DFT (PBEsol) gives CoPdSi₂ (space group P4/mmm) a cell volume (4 atoms) of 48.32 Å³ and a volume per atom of 12.08 Å³.

r2SCAN+rVV10 gives Ga2NI (space group P-6m2) a cell volume (8 atoms) of 171.3 Å³ and a volume per atom of 21.41 Å³.

MACE-MPA-0 (machine-learned potential) gives HgSn3SbAs (space group P21/m) a cell volume of 334.8 Å³ and a number of formula units Z of 2.

GAM gives Ba₃TiAl₂O₉ (space group P3̄m1) a cell volume (15 atoms) of 191.9 Å³.